Formula & Space group & System & Theory & Remark & Result \\
\hline
IrSb$_{2}$Sr & Cmcm & - & r²SCAN+rVV10 & - & average volume of strontium atoms by Bader partitioning 19.9 Å³; average volume of iridium atoms by Bader partitioning 25.6 Å³; average volume of antimony atoms by Bader partitioning 28.7 Å³ \\
InSSeZr(11$\bar{2}$0) surface & R3m & 5.4 Å film & r²SCAN+SOC & - & vacuum work function 4.17 eV \\
K4Mg3F10 & I4/mmm & - & r²SCAN & - & distance to the convex hull 0.0 meV atom⁻¹; atomisation energy per atom 4.52 eV atom⁻¹; density 3.04 g/cc \\
1L bismuth oxybromide contacted by gallium (010) & - & - & r²SCAN+rVV10 & - & rigid work of separation 0.232 J/m2; interfacial spacing 3.461 Å; work function Φ of the contact 4.897 eV \\
C$_{14}$H$_{14}$N$_{12}$O$_{6}$Zn & P$\bar{1}$ & v$_{N}$, site 2i at 0.0 0.1 0.24 & r²SCAN+rVV10 with HSE06 band edges & further charges may be stable & ZPL energy for hole capture by the -1 charge state 2.81 eV; relaxation energy for hole capture in charge state -1 0.41 eV; mean phonon energy E$_{ph}$ for capture of a hole by the -1 charge state 127 meV; classical barrier height E$_{b}$ for nonradiative h⁺ capture at q = -1 3.48 eV; peak photon energy emitted if hole capture by the -1 charge state is radiative 2.40 eV; emission linewidth at room temperature for hole capture by the -1 charge state 0.54 eV \\
TiTaMoGa & P4mm & - & r²SCAN & metallic, and in good metals electrons carry most of the heat & B/G 2.03; compressional wave velocity 5.39 km/s; shear sound velocity 2.94 km/s; v$_{m}$ 3.28 km/s; Debye temperature T$_{D}$ 386 K; lower limit of lattice thermal conductivity 0.98 W/m-K \\
Ba5Bi2O10 & Cc & Sn on Bi's site, site 4a at 0.02 0.35 0.7, in equilibrium with the phases into which the crystal would decompose & r²SCAN with HSE06 band edges & further charges may be stable & defect formation enthalpy with the Fermi energy at midgap 0.80 eV \\
Cd$_{2}$HgSe$_{4}$Zn & Amm2 & Al$_{Cd}$, 1 in 8 & GGA-PBEsol & - & substitution energy 0.03 eV \\
Cu2Au6Al & P42/mnm & - & r²SCAN & - & CIE 1976 lightness 84; CIELAB a* 8; CIELAB b* 13; chroma in the CIE L*a*b* colour space 15 \\
CLaSnTi$_{2}$ & P4/mmm & - & GGA-PBEsol & - & frequency of the lowest Γ-point optical mode (negative values denote imaginary frequencies) -75.30 cm^-1 \\
Ac$_{2}$O$_{3}$ (actinium oxide) & P$\bar{3}$m1 & - & r²SCAN & - & √⟨u²⟩ per Cartesian component for Ac at 0 K 0.030 Å; √⟨u²⟩ per Cartesian component for O at 0 K 0.064 Å \\
Cr3Si-type Nb$_{3}$Pt & - & - & r²SCAN, from the Fermi surface & - & mean intraband plasma frequency 2.72 eV \\
Rb$_{2}$ZrF$_{6}$ (rubidium hexafluorozirconate) & P$\bar{3}$m1 & p-type transport & HSE06+SOC & The holes are so heavy that they may hop rather than move in bands, which the calculation assumes & Seebeck coefficient at room temperature and a carrier concentration of 1e+18 cm⁻³ 857 uV/K; Seebeck coefficient at room temperature and a carrier concentration of 1e+19 cm⁻³ 658 uV/K; Seebeck coefficient at room temperature and a carrier concentration of 1e+20 cm⁻³ 460 uV/K; Seebeck coefficient at room temperature and a carrier concentration of 1e+21 cm⁻³ 262 uV/K \\
Pm-3m ZrIr3(100) on Fm-3m YN(100) & - & - & r²SCAN+rVV10 with HSE06 band edges & this method failed a lab check: a barrier's change between two metals on one substrate & electron barrier height 0.318 eV; hole barrier height 0.747 eV \\
CdCs$_{2}$F$_{6}$Pd & I4/mmm & - & r²SCAN shifted to the HSE06 gap & - & refractive index for 589 nm light polarised normal to the c axis 1.67; RI at 589 nm (along c) 1.61 \\
PtPd2Al & Fmmm & - & HSE06 & - & formation enthalpy -0.81 eV atom⁻¹ \\
CaMg$_{8}$Pd$_{4}$ & I4/mmm & - & r²SCAN & - & spectral reflectance R(λ) at 450 nm 63 %; spectral reflectance R(λ) at 550 nm 75 %; spectral reflectance R(λ) at 633 nm 77 %; spectral reflectance R(λ) at 650 nm 77 % \\
PoO$_{2}$ (polonium dioxide) & Fm$\bar{3}$m & +3% biaxial strain in the (001) plane, other dimensions held & PET-MAD-S 1.6+D3(BJ) (machine-learned potential) & - & strain energy 31.99 meV atom⁻¹; half-trace of the in-plane stress tensor (compression negative) 11.87 GPa \\
film of copper (111) [Fm$\bar{3}$m] on platinum (111) [Fm$\bar{3}$m], coincidence cell 2 & - & - & r²SCAN+rVV10 & - & separation work 4.01 J/m2; closest atomic contact across the interface 2.44 Å; contact potential difference V$_{CPD}$ -0.817 eV \\
HfN$_{2}$Sc & R$\bar{3}$m & - & GAM & - & N(E) within ~0.2 eV of E$_{F}$ 0.233 states/eV per atom; ⟨v$_{F}$⟩ 8.309 10⁵ m/s; Drude plasma energy ħω_p averaged over directions 6.520 eV; Drude plasma frequency for light polarized in the basal plane 6.480 eV; intraband plasma frequency ω$_{p}$ (E ∥ c) 6.599 eV; orientation-averaged ρλ product 10.65 10⁻¹⁶ Ω m² \\
NaLi2Tl3Br6 & C2/m & - & r²SCAN+rVV10 & - & formation enthalpy -1.31 eV atom⁻¹ \\
AuInO$_{2}$ & P6$_{3}$/mmc & on the lattice of AuBiO2 & r²SCAN & - & mean distance to the closest neighbouring atom 2.157 Å; average of the 6 shortest interatomic distances from the In site 2.364 Å \\
Mg2Be2ZnTe5 & R3m & - & PET-MAD-S 1.6 (machine-learned potential) & without LO-TO splitting & highest phonon wavenumber at q = 0 (without LO–TO splitting) 326 cm^-1 \\
LiS$_{3}$Ta & Pnma & - & PET-OMAD-S (machine-learned potential) & - & mean atomic volume 18.1 Å³ per atom \\
Im-3m Ta(100) on Fm-3m MnS(100) & - & - & r²SCAN+rVV10 with HSE06 band edges & this method failed a lab check: a barrier's change between two metals on one substrate & electron barrier height 1.19 eV; hole barrier height 1.63 eV \\
a-Se$_{0.43}$Ge$_{0.24}$Sb$_{0.19}$Te$_{0.14}$ & - & - & r²SCAN with HSE06's shift & a learned potential made the glass & optical constant n at 1550 nm 3.375 \\
NaLiLa6Co4Zn2B4 & P4mm & - & r²SCAN+rVV10 & - & formation enthalpy -0.29 eV atom⁻¹ \\
As$_{2}$Ba$_{2}$CoO$_{8}$ & P$\bar{1}$ & - & r²SCAN+U & - & splitting between the top valence band and the next same-spin band 0.00 eV \\
Mg$_{3}$BN$_{3}$ (magnesium boron nitride) & P4/mmm & Mg 2p3/2 core level & HSE06 & - & core-level-to-VBM binding energy difference 49.38 eV \\
Cs2RbPaS4 & P2/m & - & r²SCAN+rVV10 shifted to the HSE06 gap & - & optical absorption edge at 1 μm⁻¹ (direct transitions only) 3.01 eV; calculated onset–gap separation (E$_{onset}$ − E$_{gap}$) 0.29 eV; optical absorption edge at 10 μm⁻¹ (direct transitions only) 3.39 eV; direct optical absorption coefficient α at λ = 589 nm 0.00 per μm; theoretical maximum power conversion efficiency of a 0.5 μm thick solar cell from direct absorption 4.2 % \\
Ge$_{2}$Ni$_{9}$Sc & P4/mmm & - & r²SCAN & - & spectral reflectance R(λ) at 450 nm 52 %; spectral reflectance R(λ) at 550 nm 62 %; spectral reflectance R(λ) at 633 nm 67 %; spectral reflectance R(λ) at 650 nm 68 % \\
calcium fluoride (110) [Fm$\bar{3}$m]/neodymium gallate (100) [Pnma] stack & - & - & r²SCAN+rVV10 with HSE06 band edges & 4f levels left out & valence-band edge of CaF$_{2}$ above that of NdGaO$_{3}$ -2.29 eV; conduction-band edge of CaF$_{2}$ above that of NdGaO$_{3}$ 1.53 eV \\